Calculated properties

When C6H8N2O4S (P21/m) is calculated with r2SCAN+rVV10, the electron density of states mass is 6.9 m_e, the effective density of conduction states at 300 K is 4.5e+20 per cm³, the distance to the next conduction band is 0.00 eV, the hole mass is 11 m_e, the hole density of states mass is 8.9 m_e and the effective density of valence states at 300 K is 6.7e+20 per cm³. When Rh2O3(II)-type gallia is calculated with r²SCAN, the electron density of states mass is 0.24 m_e, the effective density of conduction states at 300 K is 2.9e+18 per cm³, the distance to the next conduction band is 3.34 eV, the hole mass is 3.4 m_e, the hole density of states mass is 12 m_e and the effective density of valence states at 300 K is 1e+21 per cm³.